First-principles data

Task: estimate the HSE06 result for a chlorine-for-oxygen substitution in amorphous Y₂O₃ (average over sites) (remark: this method missed its lab check; a learned potential made the glass; only 1 of 6 sites gave a value).
Answer: vertical defect level above Ev, charge state -1 to 0 3.81 eV and -1 → 0 charge transition level below the conduction band bottom, atoms fixed in the relaxed structure of charge state -1 1.29 eV

Q: What does r2SCAN+U give for orthorhombic K₂Co₃(SO₄)₃(OH)₂·2H₂O (space group No. 36)?
A: The nearest-neighbour bond length d(H–O) is 0.96 Å, the nearest-neighbour bond length d(S–O) is 1.47 Å, the nearest-neighbour bond length d(Co–O) is 2.05 Å and the nearest-neighbour bond length d(K–O) is 2.85 Å.

Q: What does r²SCAN give for BaNbSb2O8 (space group P-3m1)?
A: The density is 4.604 g/cc, the average nearest-neighbor distance ⟨dNN⟩ is 1.985 Å, the cell length a is 5.899 Å, the unit-cell edge length c is 7.203 Å and the mean distance d_avg of the 4 nearest atoms from the Sb site is 1.914 Å.

Q: What does HSE06+D3(BJ) give for trigonal NbTiMoS₆ (space group No. 156)?
A: The theoretical band gap Eg is 0.00 eV.

Q: What does r2SCAN+rVV10 give for monoclinic Cs₃Ba₂NpS₆ (space group No. 12)?
A: The volume per atom is 33.5 Å^3/atom.

Task: estimate the r2SCAN+rVV10 result for FrCeS2 (space group R-3m).
Answer: unsigned on-site spin magnetic moment (Ce, w/ SOC) 0.98 μB and net spin magnetisation including spin-orbit coupling 0.99 μB per formula unit

Task: estimate the r2SCAN+rVV10 result for rhombohedral SrCaIrAl (space group No. 160).
Answer: λ at the reflectance dip 720 nm and reflectance R(λ_dip) 38 %

Q: What does r²SCAN give for orthorhombic ScPt₂Sn (space group No. 59)?
A: The unscreened plasma energy of the conduction electrons is 4.51 eV, the minimum unscreened plasma energy over polarizations is 3.25 eV, the lowest bulk plasmon energy is 12.79 eV, the solar energy absorption of an opaque layer is 43 %, the visible light transmittance of a 10 nm film is 28 % and the hyperbolic bandwidth is 0.00 eV.